- Al<sub>2</sub>Cd<sub>3</sub>La [P6/mmm, No. 191]: GAM unit cell volume (6 atoms) 137.9 Å³
- Sn<sub>4</sub>TeSe<sub>3</sub> [Pm, No. 6]: r2SCAN+rVV10 volume of the unit cell 226.8 Å³, number of formula units Z 1
- WMoS<sub>4</sub> [P-3m1, No. 164]: GFN1-xTB (tight binding) (remark: doubtful: it relaxed to a cell whose proportions differ from the given one's by over 8%) volume of the conventional unit cell 207.5 Å³, number of formula units Z 2, volume per atom 17.29 Å³
- Ga<sub>2</sub>NSb [R3m, No. 160]: PBEsol volume of the conventional unit cell (hexagonal axes, Z = 3) 220.9 Å³
- MoReTa<sub>2</sub>Se<sub>8</sub> [P3m1, No. 156]: PBE+D3(BJ) unit-cell volume (12 atoms) 245.2 Å³
- BiCaNa [F-43m, No. 216]: mBEEF conventional cell volume (12 atoms) 424.8 Å³
- 2H-tungsten disulfide [P6<sub>3</sub>/mmc, No. 194]: HSE06+D3 unit cell volume 107.7 Å³, number of atoms in the cell 6, volume per atom 17.95 Å³
- W<sub>3</sub>Ti [Fm-3m, No. 225]: r2SCAN unit-cell volume (16 atoms) 253.3 Å³
- MgSc<sub>2</sub> [Cmcm, No. 63]: PBEsol unit cell volume (Z = 4) 275.9 Å³, volume per atom 22.99 Å³
- Ag<sub>4</sub>Au<sub>4</sub>Si [I4/mmm, No. 139]: r2SCAN unit cell volume 308.0 Å³, number of atoms in the cell 18
- cubic Laves phase W<sub>2</sub>Hf: r2SCAN unit cell volume 436.6 Å³, number of atoms in the cell 24
- AlPTeSe<sub>3</sub> [P1, No. 1]: r2SCAN+D3(BJ) volume of the conventional unit cell 166.0 Å³, number of atoms in the cell 6, volume per atom 27.67 Å³
- antiperovskite InNi<sub>3</sub>N: PBEsol unit cell volume 55.70 Å³, number of formula units Z 1
- Ba4AlInSn2As2 [Pm]: PBEsol volume of the conventional unit cell 353.3 Å³, number of formula units Z 1
- RbBaCO3F [P-6m2]: r2SCAN+D3(BJ) volume of the conventional unit cell 132.0 Å³, number of formula units Z 1
- AlGa<sub>4</sub>Sb<sub>5</sub> [I-4, No. 82]: PBEsol volume of the unit cell 574.6 Å³, number of atoms in the cell 20, volume per atom 28.73 Å³